Computed values

Formula, Space group, Case, experiment, Functional, Remark, Result
trigonal CaZn₂As₂, P-3m1, "Li(Zn) defect, in the growth limit that most favours this defect", -, r2SCAN with HSE06 band edges, -, formation energy with Fermi level in mid gap -0.68 eV
orthorhombic RbAs, P2₁2₁2₁, -, -, r2SCAN and r2SCAN+rVV10, -, largest Pockels coefficient 1.16 pm/V; largest n3r 18.9 pm/V; largest n3r over the permittivity along the field 2.11 pm/V
tetragonal BaCa₂MgRh, P4/mmm, -, -, r2SCAN, -, states at the Fermi level per eV per atom of its element (Ba 5d) 1.30; states at the Fermi level per eV per atom of its element (Ca 3d) 0.45; states at the Fermi level per eV per atom of its element (Rh 4d) 0.24
rhombohedral Na₄Y₃AsS₈, R-3m, -, -, r2SCAN, -, energy above hull 44 meV/atom; cohesive energy 4.44 eV/atom; density 3.24 g/cm³
rhombohedral InAlCr₂O₆, R3, -, -, r2SCAN+U, -, mean on site force constant (In) 300 N/m; mean on site force constant (Al) 272 N/m; mean on site force constant (Cr) 366 N/m; mean on site force constant (O) 243 N/m
SiO₂ (001) [I-42d]/TlI (111) interface, -, -, -, r2SCAN+rVV10, -, shortest distance across 2.35 Å
orthorhombic Nd₃Au₆Sn₅, Pmmn, -, -, r2SCAN, -, states at the Fermi level 0.35 per eV per atom
LuZr3, P-6m2, -, -, HSE06, -, elastic constant C13 44.23 GPa; elastic constant C33 140.5 GPa; elastic constant C44 46.40 GPa; Poisson's ratio (Hill average) 0.242; longitudinal speed of sound in a polycrystal 4.415 km/s; transverse speed of sound in a polycrystal 2.575 km/s
rhombohedral LaYSe₂, R-3m, -, -, r2SCAN+rVV10, -, resistivity times mean free path along worst axis 13.8 ×10⁻¹⁶ Ω m²
triclinic RbSnSe₂S, P-1, -, -, HSE06, -, calculated band gap 1.8 eV
CsH3P2O7·H2O, P-1, -, -, r2SCAN, -, mean Bader charge (Cs) 0.93 e; mean Bader charge (H) 0.65 e; mean Bader charge (P) 3.87 e; mean Bader charge (O) -1.49 e
tetragonal ZnCrN₂, I-42d, -, -, r2SCAN, -, field gradient Vzz (Zn) 1.22 ×10²¹ V/m²; field gradient's asymmetry (Zn) 0.00; quadrupole coupling size (Zn) 3.60 MHz; highest NQR line (Zn) 1.08 MHz; field gradient Vzz (Cr) -2.06 ×10²¹ V/m²; field gradient's asymmetry (Cr) 0.00
monoclinic Na₃Al(HPO₄)(PO₄)(OH), C2/m, -, -, r2SCAN, -, hole mass (at 8° from [101]) 31 m_e
trigonal zinc sulfide (ZnS), P3m1, Sᵢ defect, -, HSE06, -, transition level above valence band (+2/+1) 0.28 eV; transition level below conduction band (+2/+1) 3.10 eV; transition level above valence band (+1/0) 0.57 eV; transition level below conduction band (+1/0) 2.81 eV; transition level above valence band (0/-2) 3.12 eV; transition level below conduction band (0/-2) 0.26 eV
rhombohedral zirconium disulfide (ZrS₂), R-3m, under 2 GPa, "ZrS2 (C6, P-3m1) at ambient pressure: band gap = 1.68 eV (indirect)", HSE06+D3(BJ), -, calculated band gap 0.9 eV
Ca5Al6, Cmmm, -, -, r2SCAN, -, width of the hyperbolic range of photon energy 0.31 eV; chroma C* 9; lightness L* 82; redness a* -1; yellowness b* 8; least plasma energy over polarisations 2.17 eV
triclinic TaWReSe₆, P1, -, -, HSE06+D3, -, volume 19 Å³ per atom
orthorhombic Ta₃Pd, Cmmm, -, -, LDA, -, bulk modulus 227 GPa
Ba3CuNb2O9, C2/m, -, -, r2SCAN, -, energy above hull 0.0 meV/atom; cohesive energy 6.10 eV/atom; density 6.50 g/cm³
tetragonal Ag₂Pd₃Zn, P4/mmm, -, -, r2SCAN, without LO-TO splitting, top optical phonon 216 cm⁻¹
triclinic SrNi₂(PO₄)₂, P-1, -, -, HSE06, -, calculated least direct gap 4.95 eV
hexagonal LaNiCu₄, P-6m2, -, -, r2SCAN, -, field gradient Vzz (La) 11.2 ×10²¹ V/m²; field gradient's asymmetry (La) 0.00; quadrupole coupling size (La) 56.0 MHz; highest NQR line (La) 12.0 MHz; field gradient Vzz (Ni) -0.73 ×10²¹ V/m²; field gradient's asymmetry (Ni) 0.00
"Ge (100)/ZnSiAs₂ (100) interface, lattice match 3", -, -, -, r2SCAN+rVV10, this method missed its lab check, valence offset (film less substrate) 0.80 eV; conduction offset (film less substrate) -0.16 eV
YCu6Ga4, P-6m2, -, -, r2SCAN, -, colour CIELAB (L*) 83; colour CIELAB (a*) 0.00; colour CIELAB (b*) 8; colour CIELAB (C*) 8
tetragonal SrFeCoSi₂, I-4m2, -, -, r2SCAN, -, unscreened plasma energy of free electrons 2.88 eV; least unscreened plasma energy over polarisations 2.79 eV; lowest plasmon 15.60 eV; sunlight absorbed by an opaque piece 54 %; daylight through a 10 nm film 35 %; width of hyperbolic range 0.00 eV
melt-quenched amorphous Al₁₆Ti₁₂Si₆.₂La₂.₂O₆₃.₆, -, -, -, r2SCAN+rVV10, a learned potential made the glass; this method failed its lab check; its conductivities tend to be low, Allen-Feldman thermal conductivity (100 K) 0.466 W/(m K); Allen-Feldman thermal conductivity (150 K) 0.697 W/(m K); Allen-Feldman thermal conductivity (200 K) 0.870 W/(m K); Allen-Feldman thermal conductivity (250 K) 0.996 W/(m K); Allen-Feldman thermal conductivity (400 K) 1.21 W/(m K); Allen-Feldman thermal conductivity (500 K) 1.28 W/(m K)
tetragonal Y₄Ni₃Al₁₆, P4/mmm, -, -, r2SCAN, -, mean interband ε2 from 800 to 2500 nm 35
YScIn2N4, R-3m, -, -, PBEsol, -, elastic constant C13 98.51 GPa; elastic constant C33 327.9 GPa; elastic constant C44 76.83 GPa; Poisson's ratio (Hill average) 0.276; longitudinal speed of sound in a polycrystal 6.731 km/s; transverse speed of sound in a polycrystal 3.744 km/s
Pb2Sb2STe4, R3m, -, -, LDA, -, lowest optical phonon at the zone centre (negative if imaginary) 21.93 cm⁻¹
monoclinic RbNa₂Sc₃Se₆, Cm, -, -, PBEsol, without LO-TO splitting, top optical phonon 284 cm⁻¹
FeSnF6·6H2O, R-3, -, -, r2SCAN+U+rVV10 shifted to the HSE06 gap, -, calculated onset above band gap 3.22 eV; onset of direct absorption at 10 per μm 7.86 eV; direct absorption at 589 nm 0.00 per μm; efficiency of an ideal solar cell 0.5 μm thick by direct absorption 0.7 %
orthorhombic PbFeO(BO₃), Pnma, -, -, PBE+U, -, elastic constant C33 92.0 GPa; elastic constant C44 56.3 GPa; elastic constant C66 40.2 GPa